Crystal	Symmetry	Case	Method	Isomer shift (IS) at the Sn site relative to CaSnO3 or SnO2 [mm/s]	QS(Sn) [mm/s]	EFG tensor eigenvalue Vzz for Sn [×10²¹ V/m²]	Asymmetry parameter of the electric field gradient at Sn
Mn4GaSnC2	P-6m2	119Sn Mössbauer spectrum	r²SCAN	2.17	1.25	-15.1	0.00
LaRh2Sn	Pmmn	Sn-119 Mossbauer data	r²SCAN	1.59	-0.89	10.3	0.46
Sr3CrSn2O9	C2/m	Sn-119 Mossbauer data	r²SCAN	-0.03	0.23	-2.72	0.25
MgPd8Sn2	Immm	119Sn Mössbauer spectrum	r²SCAN	1.55	0.27	-2.93	0.79
CoRh4Zn2Sn	P4/mmm	Sn-119 Mossbauer data	r²SCAN	1.27	-0.05	0.64	0.00
Sr2RhSnO6	P21/c	Sn-119 Mossbauer data	r²SCAN	0.13	0.30	-3.58	0.36
RbSn2VBr8	P-1	Sn-119 Mossbauer data	r2SCAN+rVV10	3.92	0.68	-8.14	0.21
La2Zn4SnGe3	P-4m2	Sn-119 Mossbauer data	r²SCAN	2.06	1.38	-16.6	0.00
Au3SnSb	P21/m	Sn-119 Mossbauer data	r2SCAN+rVV10	2.05	0.60	-6.50	0.84
RuSn2	I4/mcm	Sn-119 Mossbauer data	r²SCAN	1.93	1.00	-11.9	0.30
Ga2SnBi2	P4/mbm	Sn-119 Mossbauer data	r2SCAN+rVV10	2.86	0.56	-6.73	0.00
Y10Sn3As3	P-62m	Sn-119 Mossbauer data	r²SCAN	1.78	-0.78	9.41	0.10
AgGa11Sn	C2/m	Sn-119 Mossbauer data	r²SCAN	2.72	-1.26	14.4	0.58
Tl2BeSnTe4	I-42m	Sn-119 Mossbauer data	r2SCAN+rVV10	1.90	0.10	-1.19	0.00
Mo2MnSnN	P4/mmm	Sn-119 Mossbauer data	r²SCAN	1.36	0.45	-5.48	0.00
Ni7SnAs2	I4/mmm	119Sn Mössbauer spectrum	r²SCAN	1.28	0.26	-3.16	0.00